First-principles data

[vdW-DF3-opt2] Hg2P2Se6 (space group C2/m): volume of the unit cell (Z = 2) = 508.8 Å³
[DFT-PBE] FeCo2Pd2 (space group I4/mmm): volume of the unit cell = 130.3 Å³, number of formula units Z = 2
[GFN1-xTB (tight binding)] W3ReS2Se6 (space group Pm): volume of the unit cell = 218.8 Å³, number of formula units Z = 1
[HSEsol] Cs2TiS3 (space group Cmcm): volume of the unit cell = 722.6 Å³, number of formula units Z = 4
[r2SCAN+rVV10] ordered AlSb0.5As0.5 (space group P3m1): volume of the unit cell = 103.4 Å³, number of atoms in the cell = 4
[rev-vdW-DF2] ZrNbSnS6 (space group P-31c): volume of the unit cell (18 atoms) = 396.5 Å³, volume per atom = 22.03 Å³
[AM05+SOC] diamond (C): volume of the unit cell (8 atoms) = 44.84 Å³
[DFT-PBE] GaBP2 (space group P3m1): volume of the unit cell = 64.09 Å³, number of atoms in the cell = 4
[DFT (r2SCAN)] Na2ZnHfO4 (space group C2/m): volume of the unit cell (Z = 2) = 184.3 Å³
[PET-OMat-S (machine-learned potential)] Ir2Co3Al5 (space group P-6m2): volume of the unit cell = 140.8 Å³, number of formula units Z = 1
[PET-OMat-S (machine-learned potential)] NiSc2S4 (space group Fd-3m) (remark: not the ground state): volume of the unit cell = 1126 Å³, number of formula units Z = 8
[DFT-PBEsol] Ga6Al4As5P3Sb2 (space group C2): volume of the unit cell (40 atoms) = 924.3 Å³